sodalite-type C4A3
functional: HSE06
computed smallest direct band-gap energy Eg,dir: 5.58 eV
computed band gap with SOC: 5.55 eV

InGaSe3 in P3m1, No. 156
functional: r2SCAN+rVV10
computed smallest direct band-gap energy Eg,dir: 0.88 eV

Ba3ZnU2O9 in P-3m1, No. 164
functional: HSE06
computed smallest direct band-gap energy Eg,dir: 3.82 eV

PuHCl3 in P-1, No. 2
functional: HSE06
computed smallest direct band-gap energy Eg,dir: 3.23 eV

Na2MnSn2S6 in C2/m, No. 12
functional: HSE06
computed smallest direct band-gap energy Eg,dir: 1.88 eV
computed band gap with SOC: 1.81 eV

InSbSe in C2/m, No. 12
functional: HSE06
computed smallest direct band-gap energy Eg,dir: 0.76 eV

Sr2YRhO6 in P21/c, No. 14
functional: HSE06
computed smallest direct band-gap energy Eg,dir: 1.25 eV

KHgTlTe in F-43m, No. 216
functional: HSE06
computed smallest direct band-gap energy Eg,dir: 1.64 eV
computed band gap with SOC: 1.06 eV
computed SOC-corrected minimum direct gap: 1.06 eV

YAlS3 in Pnma, No. 62
functional: r2SCAN
computed smallest direct band-gap energy Eg,dir: 2.94 eV

Cs2GeTe3O12 in R-3m, No. 166
functional: HSE06
computed smallest direct band-gap energy Eg,dir: 2.65 eV
computed band gap with SOC: 2.37 eV
computed SOC-corrected minimum direct gap: 2.66 eV

B-site ordered inverse spinel NFO in P4122, No. 91
functional: HSE06
computed smallest direct band-gap energy Eg,dir: 3.50 eV

potassium scandium double tungstate in C2/c, No. 15
functional: HSE06
computed smallest direct band-gap energy Eg,dir: 4.78 eV
computed band gap with SOC: 4.68 eV
computed SOC-corrected minimum direct gap: 4.75 eV

Sr2Te7O16 in C2, No. 5
functional: HSE06
computed smallest direct band-gap energy Eg,dir: 4.26 eV
computed band gap with SOC: 3.97 eV
crystallographic density Dx: 5.11 g/cm³
energy relative to competing phases: 55 meV atom⁻¹

Sr3ZnPtO6 in R-3c
functional: GW (G₀W₀@r2SCAN)
computed smallest direct band-gap energy Eg,dir: 4.81 eV
quasiparticle renormalization factor Z at the VBM: 0.77
QP weight at the CBM: 0.83
computed band gap with SOC: 4.60 eV
computed SOC-corrected minimum direct gap: 4.62 eV

ZnBe2Te3 in I-4m2, No. 119
functional: HSE06
computed smallest direct band-gap energy Eg,dir: 2.73 eV

TlVCl4 in I41/amd
functional: HSE06
computed smallest direct band-gap energy Eg,dir: 3.29 eV
computed band gap with SOC: 3.16 eV

Bi2In4S9 in P21/m
functional: HSE06
computed smallest direct band-gap energy Eg,dir: 2.55 eV
computed band gap with SOC: 2.17 eV
computed SOC-corrected minimum direct gap: 2.25 eV

bismuth oxide iodate in Pca21, No. 29
functional: r2SCAN+rVV10
computed smallest direct band-gap energy Eg,dir: 3.02 eV
computed band gap with SOC: 2.54 eV
expt.: optical gap = 3.13 eV (orthorhombic, powder, indirect, Tauc plot, UV-vis diffuse reflectance)

Ag2MoI4O14 in C2/c, No. 15, with r2SCAN cell and atomic positions
functional: HSE06
computed smallest direct band-gap energy Eg,dir: 3.34 eV

K3ZnB5O10 in P21/c
functional: HSE06
computed smallest direct band-gap energy Eg,dir: 6.13 eV
computed band gap with SOC: 6.10 eV

C11H18Cl2N4OZn in P-1
functional: r2SCAN+rVV10
computed smallest direct band-gap energy Eg,dir: 4.66 eV

TlAg2VCl6 in P1, No. 1
functional: r2SCAN+U+rVV10
computed smallest direct band-gap energy Eg,dir: 1.02 eV
computed band gap with SOC: 0.88 eV

ZnIBr2 in P1, No. 1
functional: HSE06
computed smallest direct band-gap energy Eg,dir: 2.90 eV
computed band gap with SOC: 2.66 eV
computed SOC-corrected minimum direct gap: 2.68 eV

KPt2Se3 in R-3m, No. 166
functional: HSE06
computed smallest direct band-gap energy Eg,dir: 1.57 eV